Calculated properties

chromite (FeCr2O4) by HSEsol → unit cell volume (Z = 8) 570.1 Å³
sarcopside-type Ni3(PO4)2 by r²SCAN+U → unit cell volume 277.7 Å³, number of atoms in the cell 26, volume per atom 10.68 Å³
C14 Laves phase NbFe2 (P63/mmc) by rVV10 → unit cell volume (Z = 4) 157.3 Å³, volume per atom 13.11 Å³
CsPdBr3 (C2/m) by PBEsol → unit cell volume 716.2 Å³, number of formula units Z 4
Sc2Ni2Si (Immm) by PBEsol → unit cell volume (10 atoms) 149.8 Å³
ScRh3As2 (C2/m) by r2SCAN → unit cell volume (36 atoms) 576.4 Å³
InGaSb2 (Pmc2_1) by PET-MAD-S 1.6 (machine-learned potential) → unit cell volume 255.1 Å³, number of formula units Z 2
PbMg3Se2Te2 (Amm2) by LDA → unit cell volume (16 atoms) 479.6 Å³, volume per atom 29.98 Å³
Sc2Rh4Pt2B (I4/mmm) by r2SCAN → unit cell volume 258.3 Å³, number of formula units Z 2, volume per atom 14.35 Å³
V2GaC (R-3m) by PBEsol → unit cell volume (hexagonal axes, Z = 3) 140.7 Å³, volume per atom 11.72 Å³
PtNi2 (C2/m) by MACE-MPA-0 (machine-learned potential) → unit cell volume (12 atoms) 152.5 Å³
LiAuH2 (R-3m) by HSE06 → unit cell volume (hexagonal axes, 12 atoms) 129.8 Å³
CsLiLa2Te4 (Cmcm) by r²SCAN+rVV10 → unit cell volume 1196 Å³, number of formula units Z 4
ZnGa2SiAs4 (P-42m) by r²SCAN+rVV10 → unit cell volume (8 atoms) 174.8 Å³, volume per atom 21.85 Å³
KPrTe2 (R-3m) by r2SCAN → unit cell volume (hexagonal axes) 459.6 Å³, number of formula units Z 3, volume per atom 38.30 Å³
Ag2CuAsS4 (Ama2) by PBEsol → unit cell volume (Z = 4) 645.8 Å³, volume per atom 20.18 Å³